Computed values

HSE06+SOC run on Bi₂O₂(SO₃) [P1], electrons finished: peak relaxation-time-normalized power factor at 300 K = 3.9 ×10¹⁰ W/(m K² s), peak relaxation-time-normalized power factor at 600 K = 11 ×10¹⁰ W/(m K² s), peak relaxation-time-normalized power factor at 900 K = 20 ×10¹⁰ W/(m K² s)
r2SCAN+SOC run on SbB₂O₄F [P3₂], electrons finished: peak relaxation-time-normalized power factor at 300 K = 8.7 ×10¹⁰ W/(m K² s), peak relaxation-time-normalized power factor at 600 K = 11 ×10¹⁰ W/(m K² s), peak relaxation-time-normalized power factor at 900 K = 11 ×10¹⁰ W/(m K² s)
r2SCAN+SOC run on Cd2TeSe [P3m1], electrons (remark: The undoped crystal's own electrons and holes change the coefficient by 10 μV/K or more up to 10¹⁸ per cm³ at 900 K, and the second set's often at heavier doping and lower temperature too. Those values hang on the gap, and on giving electrons and holes the same relaxation time. r2SCAN usually makes a gap too narrow. HSE06 gives these bands a gap of 0.78 eV) finished: peak relaxation-time-normalized power factor at 300 K = 1.2 ×10¹⁰ W/(m K² s), peak relaxation-time-normalized power factor at 600 K = 3.3 ×10¹⁰ W/(m K² s), peak relaxation-time-normalized power factor at 900 K = 6.0 ×10¹⁰ W/(m K² s)
r2SCAN+SOC run on CuGaSeS [Cc], holes (remark: The undoped crystal's own electrons and holes change the coefficient by 10 μV/K or more up to 10¹⁸ per cm³ at 900 K, and the second set's often at heavier doping and lower temperature too. Those values hang on the gap, and on giving electrons and holes the same relaxation time. r2SCAN usually makes a gap too narrow. HSE06 gives these bands a gap of 1.72 eV) finished: peak relaxation-time-normalized power factor at 300 K = 14 ×10¹⁰ W/(m K² s), peak relaxation-time-normalized power factor at 600 K = 40 ×10¹⁰ W/(m K² s), peak relaxation-time-normalized power factor at 900 K = 63 ×10¹⁰ W/(m K² s)
HSE06+SOC run on elpasolite-type (NH₄)₂NaGaF₆, holes (remark: The holes are so heavy that they may hop rather than move in bands, which the calculation assumes) finished: peak relaxation-time-normalized power factor at 300 K = 20 ×10¹⁰ W/(m K² s), peak relaxation-time-normalized power factor at 600 K = 21 ×10¹⁰ W/(m K² s), peak relaxation-time-normalized power factor at 900 K = 20 ×10¹⁰ W/(m K² s)
HSE06+SOC run on germanium difluoride (GeF₂) [Pnma], holes finished: peak relaxation-time-normalized power factor at 300 K = 11 ×10¹⁰ W/(m K² s), peak relaxation-time-normalized power factor at 600 K = 26 ×10¹⁰ W/(m K² s), peak relaxation-time-normalized power factor at 900 K = 36 ×10¹⁰ W/(m K² s)
r2SCAN+SOC run on Ba2Zn3As2O2 [I4/mmm], holes (remark: The undoped crystal's own electrons and holes change the coefficient by 10 μV/K or more up to 10¹⁸ per cm³ at 600 K and up to 10¹⁹ at 900 K, and the second set's often at heavier doping and lower temperature too. Those values, of which some even have their sign reversed, hang on the gap, and on giving electrons and holes the same relaxation time. r2SCAN usually makes a gap too narrow. HSE06 gives these bands a gap of 0.96 eV) finished: peak relaxation-time-normalized power factor at 300 K = 7.0 ×10¹⁰ W/(m K² s), peak relaxation-time-normalized power factor at 600 K = 22 ×10¹⁰ W/(m K² s), peak relaxation-time-normalized power factor at 900 K = 38 ×10¹⁰ W/(m K² s)
HSE06+SOC run on CdZnSi₂As₄ [I4̄], electrons finished: peak relaxation-time-normalized power factor at 300 K = 15 ×10¹⁰ W/(m K² s), peak relaxation-time-normalized power factor at 600 K = 53 ×10¹⁰ W/(m K² s), peak relaxation-time-normalized power factor at 900 K = 97 ×10¹⁰ W/(m K² s)
r2SCAN+SOC run on CuScAs2O7 [C2], holes (remark: The undoped crystal's own electrons and holes change the coefficient by 10 μV/K or more up to 10¹⁹ per cm³ at 600 K and up to 10²⁰ at 900 K, and the second set's often at heavier doping and lower temperature too. Those values, of which some even have their sign reversed, hang on the gap, and on giving electrons and holes the same relaxation time. r2SCAN usually makes a gap too narrow. HSE06 gives these bands a gap of 2.11 eV; The holes are so heavy that they may hop rather than move in bands, which the calculation assumes) finished: peak relaxation-time-normalized power factor at 300 K = 12 ×10¹⁰ W/(m K² s), peak relaxation-time-normalized power factor at 600 K = 12 ×10¹⁰ W/(m K² s), peak relaxation-time-normalized power factor at 900 K = 8.8 ×10¹⁰ W/(m K² s)
r2SCAN+SOC run on RbVO₂(SeO₄)·3H₂O [P2₁], holes (remark: The holes are so heavy that they may hop rather than move in bands, which the calculation assumes) finished: peak relaxation-time-normalized power factor at 300 K = 1.5 ×10¹⁰ W/(m K² s), peak relaxation-time-normalized power factor at 600 K = 0.88 ×10¹⁰ W/(m K² s), peak relaxation-time-normalized power factor at 900 K = 0.92 ×10¹⁰ W/(m K² s)
r2SCAN+SOC run on AuCl [I41/amd], holes finished: peak relaxation-time-normalized power factor at 300 K = 4.1 ×10¹⁰ W/(m K² s), peak relaxation-time-normalized power factor at 600 K = 11 ×10¹⁰ W/(m K² s), peak relaxation-time-normalized power factor at 900 K = 20 ×10¹⁰ W/(m K² s)
HSE06+SOC run on zinc tungsten nitride (ZnWN₂) [P6₃/mmc], holes finished: peak relaxation-time-normalized power factor at 300 K = 3.1 ×10¹⁰ W/(m K² s), peak relaxation-time-normalized power factor at 900 K = 18 ×10¹⁰ W/(m K² s)
HSE06+SOC run on vacancy-ordered double perovskite cesium hexachlorotitanate, holes finished: peak relaxation-time-normalized power factor at 300 K = 26 ×10¹⁰ W/(m K² s), peak relaxation-time-normalized power factor at 600 K = 42 ×10¹⁰ W/(m K² s), peak relaxation-time-normalized power factor at 900 K = 46 ×10¹⁰ W/(m K² s)
HSE06+SOC run on α-lithium boron nitride, electrons finished: peak relaxation-time-normalized power factor at 300 K = 11 ×10¹⁰ W/(m K² s), peak relaxation-time-normalized power factor at 600 K = 28 ×10¹⁰ W/(m K² s), peak relaxation-time-normalized power factor at 900 K = 53 ×10¹⁰ W/(m K² s)
r2SCAN+SOC run on SmMgIn intermetallic [P6̄2m], holes (remark: The undoped crystal's own electrons and holes change the coefficient by 10 μV/K or more up to 10²⁰ per cm³ at 300 K, up to 10²¹ at 600 K and up to 10²¹ at 900 K, and the second set's often at heavier doping and lower temperature too. Those values, of which some even have their sign reversed, hang on the overlap, and on giving electrons and holes the same relaxation time. r2SCAN can close a real gap. In the DFT code and without spin-orbit coupling, HSE06 gives these bands no gap) finished: peak relaxation-time-normalized power factor at 300 K = 2.2 ×10¹⁰ W/(m K² s), peak relaxation-time-normalized power factor at 600 K = 7.4 ×10¹⁰ W/(m K² s), peak relaxation-time-normalized power factor at 900 K = 8.9 ×10¹⁰ W/(m K² s)
r2SCAN+SOC run on cubic ruthenium ditelluride, electrons (remark: The undoped crystal's own electrons and holes change the coefficient by 10 μV/K or more up to 10¹⁸ per cm³ at 300 K, up to 10¹⁹ at 600 K and up to 10¹⁹ at 900 K, and the second set's often at heavier doping and lower temperature too. Those values hang on the gap, and on giving electrons and holes the same relaxation time. r2SCAN usually makes a gap too narrow. HSE06 gives these bands a gap of 0.72 eV) finished: peak relaxation-time-normalized power factor at 300 K = 2.1 ×10¹⁰ W/(m K² s), peak relaxation-time-normalized power factor at 600 K = 5.5 ×10¹⁰ W/(m K² s), peak relaxation-time-normalized power factor at 900 K = 9.1 ×10¹⁰ W/(m K² s)